DFT results

Task: estimate the r2SCAN+U result for V<sub>2</sub>BaSi<sub>4</sub>O<sub>12</sub> [C2/m, monoclinic] (temperature: 300).
Answer: relative weight of four-phonon processes in the scattering of heat-conducting phonons at 300 K (r2SCAN+U Boltzmann transport) 6.2 % and r2SCAN+U BTE phonon MFP at 50% thermal conductivity accumulation at 300 K 6.4 nm

Q: What does r2SCAN+U give for Ag<sub>2</sub>Ni<sub>3</sub>Mn<sub>3</sub>FePdAs<sub>2</sub>O<sub>24</sub>P<sub>4</sub> [C2, monoclinic] (temperature: 300)?
A: The relative weight of four-phonon processes in the scattering of heat-conducting phonons at 300 K (r2SCAN+U Boltzmann transport) is 15.2 % and the r2SCAN+U BTE phonon MFP at 50% thermal conductivity accumulation at 300 K is 8.0 nm.